{"compound": "periclase (magnesium oxide)", "method": "PBE", "unit cell volume [Å³]": 76.97, "number of formula units Z": 4}
{"compound": "Ti3NbN4", "space_group": "Cmmm", "method": "r2SCAN", "unit cell volume (16 atoms) [Å³]": 157.0, "volume per atom [Å³]": 9.810}
{"compound": "Cd3Zn3S5Te", "space_group": "P3m1", "method": "r2SCAN", "unit cell volume [Å³]": 285.2, "number of atoms in the cell": 12, "volume per atom [Å³]": 23.77}
{"compound": "BaIrTe₃", "space_group": "P6₃/mmc, no. 194", "method": "r2SCAN", "unit cell volume [Å³]": 323.4, "number of formula units Z": 2}
{"compound": "AlBN2", "space_group": "P3m1", "method": "PBEsol", "unit cell volume (4 atoms) [Å³]": 32.84}
{"compound": "Nb₃Cu₂AuZn₆", "space_group": "Cmmm, no. 65", "method": "PBEsol", "unit cell volume (24 atoms) [Å³]": 346.9}
{"compound": "Mg₂SnGeO₆", "space_group": "C2/m, no. 12", "method": "MACE-MPA-0+D3(BJ) (machine-learned potential)", "unit cell volume [Å³]": 202.4, "number of atoms in the cell": 20, "volume per atom [Å³]": 10.12}
{"compound": "SmAgUO₅", "space_group": "P2₁/c, no. 14", "method": "r2SCAN", "unit cell volume [Å³]": 481.3, "number of atoms in the cell": 32}
{"compound": "Ta₅Mn₄Ni", "space_group": "P4/mmm, no. 123", "method": "LDA", "unit cell volume [Å³]": 136.1, "number of formula units Z": 1}
{"compound": "SiSn", "space_group": "P3̄m1, no. 164", "method": "GFN1-xTB (tight binding)", "unit cell volume [Å³]": 105.4, "number of formula units Z": 2}
{"compound": "CaZr₂NbIn₂", "space_group": "P4/mmm, no. 123", "method": "PBEsol", "unit cell volume [Å³]": 135.8, "number of atoms in the cell": 6}
{"compound": "SnGeO₂S₂", "space_group": "Cmmm, no. 65", "method": "LDA", "unit cell volume (12 atoms) [Å³]": 184.6}
{"compound": "RuB₂ (ruthenium diboride)", "space_group": "Pmmn, no. 59", "method": "r2SCAN", "unit cell volume (Z = 2) [Å³]": 53.88, "volume per atom [Å³]": 8.980}
{"compound": "Ag₂CdSe₄", "space_group": "I4₁/a, no. 88", "method": "LDA", "unit cell volume [Å³]": 607.8, "number of formula units Z": 4, "volume per atom [Å³]": 21.71}
{"compound": "SbTaBi₂Cl₂", "space_group": "P6̄m2, no. 187", "method": "optB88-vdW", "unit cell volume (6 atoms) [Å³]": 152.0}
{"compound": "TaWN₂", "space_group": "P3m1, no. 156", "method": "PBE", "unit cell volume (4 atoms) [Å³]": 50.41, "volume per atom [Å³]": 12.60}
{"compound": "Li₂Ag₄Se₃", "space_group": "P3̄m1, no. 164", "method": "LDA", "unit cell volume (Z = 1) [Å³]": 162.9}
{"compound": "ordered Hf₀.₅Ti₀.₅O₂", "space_group": "R3̄m, no. 166", "method": "SevenNet-l3i5 (machine-learned potential)", "unit cell volume (hexagonal axes) [Å³]": 182.5, "number of atoms in the cell": 18}
{"compound": "Rb2NaRhCl6", "space_group": "Fm-3m", "method": "PBE", "unit cell volume [Å³]": 1089, "number of formula units Z": 4}
{"compound": "TlAgTi₄(PO₄)₆", "space_group": "R3̄, no. 148", "method": "HSE06", "unit cell volume (hexagonal axes, 108 atoms) [Å³]": 1399}
{"compound": "RbTcF₆", "space_group": "R3̄m, no. 166", "method": "r2SCAN", "unit cell volume (hexagonal axes, Z = 3) [Å³]": 383.5}
{"compound": "La₂YRh₄As₃", "space_group": "P4̄m2, no. 115", "method": "r2SCAN", "unit cell volume (10 atoms) [Å³]": 196.9, "volume per atom [Å³]": 19.69}
{"compound": "InSb-IV", "space_group": "Cmcm", "method": "r2SCAN+rVV10", "unit cell volume [Å³]": 670.3, "number of atoms in the cell": 24}
{"compound": "cubic perovskite lead hafnate", "method": "r2SCAN", "unit cell volume (Z = 1) [Å³]": 70.55}